Q: What does optB88-vdW give for Pt2AuZn3 (space group P4/mmm)?
A: The unit-cell volume (6 atoms) is 89.73 Å³.

Task: estimate the DFT (LDA) result for orthorhombic Sc3RuC4 (space group Immm).
Answer: unit-cell volume 175.4 Å³ and number of atoms in the cell 16

Task: estimate the r2SCAN+U result for monoclinic Ba2CoSi2O7.
Answer: unit-cell volume 718.6 Å³ and number of atoms in the cell 48

Q: What does DFT-r2SCAN give for orthorhombic CsLuSn2O6 (space group Cmcm)?
A: The unit-cell volume (Z = 4) is 789.6 Å³.

Task: estimate the DFT-PBEsol result for rhombohedral TlAsSe2 (space group R3m).
Answer: unit-cell volume (hexagonal axes, 12 atoms) 297.9 Å³

Q: What does r2SCAN+rVV10 give for Cd2SeTe (space group Amm2) (remark: doubtful: two programs disagree under rev-vdW-DF2)?
A: The unit-cell volume is 221.3 Å³, the number of formula units Z is 2 and the volume per atom is 27.66 Å³.

Task: estimate the r2SCAN+rVV10 result for monoclinic NiVSe2 (space group P21/c).
Answer: unit-cell volume (16 atoms) 291.2 Å³ and volume per atom 18.20 Å³

Task: estimate the r2SCAN+rVV10 result for rhombohedral K3Ce3UTe8 (space group R-3m).
Answer: unit-cell volume (hexagonal axes, Z = 3) 1784 Å³ and volume per atom 39.65 Å³

Task: estimate the r2SCAN+rVV10 result for rhombohedral Cs8ThPt6 (space group R-3).
Answer: unit-cell volume (hexagonal axes) 1651 Å³ and number of atoms in the cell 45

Task: estimate the DFT (LDA) result for beta-HgS.
Answer: unit-cell volume (Z = 4) 197.9 Å³

Task: estimate the r2SCAN+rVV10 result for monoclinic Rb2Ac2HfS6 (space group C2/m).
Answer: unit-cell volume (22 atoms) 702.2 Å³

Q: What does PBE+D3(BJ) give for rhombohedral Sc2Bi2S3 (space group R-3m)?
A: The unit-cell volume (hexagonal axes) is 509.6 Å³ and the number of atoms in the cell is 21.

Q: What does r2SCAN+rVV10 give for trigonal TiWSSe3 (space group P3m1)?
A: The unit-cell volume is 124.2 Å³ and the number of formula units Z is 1.

Q: What does DFT (LDA) give for cubic Ta (space group Im-3m)?
A: The unit-cell volume (2 atoms) is 34.37 Å³ and the volume per atom is 17.19 Å³.

Task: estimate the DFT-PBEsol result for monoclinic Ce3Co2Zn2 (space group C2/m).
Answer: unit-cell volume 271.2 Å³, number of formula units Z 2 and volume per atom 19.37 Å³

Task: estimate the DFT-PBEsol result for rhombohedral Cs3RbBr2I2 (space group R-3m).
Answer: unit-cell volume (hexagonal axes) 1178 Å³ and number of atoms in the cell 24

Task: estimate the DFT-r2SCAN result for Ti3S (space group Cmcm).
Answer: unit-cell volume 240.0 Å³ and number of formula units Z 4

Q: What does DFT-r2SCAN give for monoclinic HgPb2Sn3Te6 (space group C2/m)?
A: The unit-cell volume is 780.0 Å³ and the number of atoms in the cell is 24.

Task: estimate the DFT-PBEsol result for monoclinic Sc3InN4 (space group C2/c).
Answer: unit-cell volume 369.4 Å³ and number of atoms in the cell 32

Q: What does r2SCAN+D4 give for tetragonal scheelite BiVO4?
A: The unit-cell volume (Z = 4) is 302.4 Å³.

Task: estimate the rSCAN result for vacancy-ordered double perovskite Rb2TeCl6.
Answer: unit-cell volume (Z = 4) 1080 Å³ and volume per atom 29.99 Å³

Q: What does DFT-r2SCAN give for rhombohedral YRhH6 (space group R-3m)?
A: The unit-cell volume (hexagonal axes) is 196.8 Å³, the number of formula units Z is 3 and the volume per atom is 8.201 Å³.

Q: What does DFT-PBEsol give for tetragonal Hf2FePdP2 (space group P-4m2)?
A: The unit-cell volume is 96.78 Å³ and the number of formula units Z is 1.

Q: What does DFT-PBEsol give for trigonal Ga5AlAs4Sb2 (space group P3m1)?
A: The unit-cell volume is 296.3 Å³ and the number of atoms in the cell is 12.

Q: What does DFT-r2SCAN give for orthorhombic AgSbSe3 (space group Cmcm)?
A: The unit-cell volume is 504.4 Å³ and the number of formula units Z is 4.

Task: estimate the DFT-HSE06 result for tetragonal Ca4Cu8SnGeAs6 (space group I-42m).
Answer: unit-cell volume (40 atoms) 728.8 Å³

Q: What does DFT (LDA) give for trigonal RuCo2NiGe2 (space group P3m1)?
A: The unit-cell volume is 69.18 Å³, the number of formula units Z is 1 and the volume per atom is 11.53 Å³.

Q: What does PET-MAD-S 1.6 (machine-learned potential) give for monoclinic Au4In4SnBi3 (space group Pm)?
A: The unit-cell volume is 306.7 Å³, the number of formula units Z is 1 and the volume per atom is 25.56 Å³.

Q: What does PET-OMAD-S (machine-learned potential) give for K2LiSb (space group Cmcm)?
A: The unit-cell volume (Z = 4) is 550.3 Å³ and the volume per atom is 34.40 Å³.

Q: What does DFT-r2SCAN give for tetragonal NaLi2TeF (space group P4/mmm)?
A: The unit-cell volume (Z = 1) is 83.75 Å³.

Q: What does r2SCAN+D3(BJ) give for orthorhombic La3Ir3Ga2 (space group Cmcm)?
A: The unit-cell volume is 699.0 Å³ and the number of atoms in the cell is 32.

Task: estimate the CHGNet 0.3.0 (machine-learned potential) result for HfZrO4 (space group P4/mmm).
Answer: unit-cell volume (6 atoms) 66.75 Å³